| Crystal | Space group | Functional | Result |
|---|---|---|---|
| Au3Cu3Ni2 | P2/m | MACE-MPA-0 (machine-learned potential) | volume of the conventional unit cell 114.0 Å³; number of atoms in the cell 8 |
| NiTeO3F | P21/c | PBE+U | volume of the conventional unit cell (Z = 4) 292.6 Å³; volume per atom 12.19 Å³ |
| PbInClI2 | Cmcm | rVV10 | volume of the conventional unit cell 755.2 Å³; number of atoms in the cell 20 |
| IrY4Si3 | Pmm2 | r2SCAN | volume of the conventional unit cell (8 atoms) 175.3 Å³ |
| Ga3AsTe3 | R3m | r2SCAN+rVV10 | volume of the conventional unit cell (hexagonal axes, 21 atoms) 595.4 Å³; volume per atom 28.35 Å³ |
| Zn3Ag2Mg3 | Pmmm | r2SCAN | volume of the conventional unit cell 134.8 Å³; number of atoms in the cell 8 |
| Zn3STe2 | I4/mmm | LDA | volume of the conventional unit cell (Z = 2) 247.8 Å³ |
| Na4SiCN4 | C2/m | PBEsol | volume of the conventional unit cell 284.9 Å³; number of formula units Z 2 |
| TiCrPt2O6 | Pm | r2SCAN+U | volume of the conventional unit cell 871.2 Å³; number of atoms in the cell 80 |
| Ba2GaAl2 | C2/m | r2SCAN | volume of the conventional unit cell (Z = 4) 654.0 Å³ |
| rock-salt zinc(II) selenide | - | LDA | volume of the conventional unit cell 140.9 Å³; number of formula units Z 4; volume per atom 17.62 Å³ |
| Zn2Hg2S2TeSe | Cm | vdW-DF-C09 | volume of the conventional unit cell 411.9 Å³; number of formula units Z 2 |
| aluminum (Al) | Cmcm | LDA | volume of the conventional unit cell (4 atoms) 67.90 Å³ |
| GaIn3Sb4 | Fmm2 | SevenNet-l3i5+D3(BJ) (machine-learned potential) | volume of the conventional unit cell 1066 Å³; number of formula units Z 4 |
| Ta2HfC3 | P-3m1 | r2SCAN | volume of the conventional unit cell 69.18 Å³; number of formula units Z 1; volume per atom 11.53 Å³ |
| Zn4SeSTe2 | Aem2 | r2SCAN | volume of the conventional unit cell 786.9 Å³; number of formula units Z 4 |
| MgNi4Mn2Si | R-3m | PBEsol | volume of the conventional unit cell (hexagonal axes) 281.7 Å³; number of formula units Z 3 |
| Ge2Si | I4/mcm | SG4 | volume of the conventional unit cell 205.3 Å³; number of atoms in the cell 12 |
| Ta3In | Pm-3n | HSE06 | volume of the conventional unit cell (Z = 2) 148.1 Å³; volume per atom 18.52 Å³ |
| Y15Pt16AgP16 | Fmm2 | r2SCAN | volume of the conventional unit cell 3635 Å³; number of atoms in the cell 192 |
| ZnBe3Te4 | P-43m | r2SCAN+D3(BJ)-ATM | volume of the conventional unit cell 189.9 Å³; number of atoms in the cell 8 |
| ZnY3N | Pmmm | LDA | volume of the conventional unit cell (Z = 1) 100.7 Å³ |
| Ga2In2P3Sb | Cm | PBEsol | volume of the conventional unit cell 397.2 Å³; number of formula units Z 2 |
| ZnGeN2 | R-3m | TPSS | volume of the conventional unit cell (hexagonal axes, 12 atoms) 116.1 Å³; volume per atom 9.679 Å³ |
| Al3Pt2Ru2Ti | P4mm | HISS+SOC | volume of the conventional unit cell 110.8 Å³; number of formula units Z 1 |
| PtNi2Zn | I-4m2 | r2SCAN | volume of the conventional unit cell (8 atoms) 99.49 Å³; volume per atom 12.44 Å³ |
| Sr2PdO4 | Cmmm | PBEsol | volume of the conventional unit cell 231.1 Å³; number of atoms in the cell 14 |
| InSc3O6 | R-3 | r2SCAN | volume of the conventional unit cell (hexagonal axes) 736.2 Å³; number of atoms in the cell 60 |
| AlMgLiSi3As6 | Cc | r2SCAN | volume of the conventional unit cell (Z = 4) 1069 Å³ |
| Fe2CoAs | F-43m | r2SCAN | volume of the conventional unit cell (Z = 4) 185.9 Å³ |
| In2Sc2S | R-3m | SevenNet-l3i5 (machine-learned potential) | volume of the conventional unit cell (hexagonal axes, Z = 3) 334.9 Å³; volume per atom 22.32 Å³ |
| Bi4Cu3La3 | I-43d | PBE | volume of the conventional unit cell (40 atoms) 1037 Å³; volume per atom 25.93 Å³ |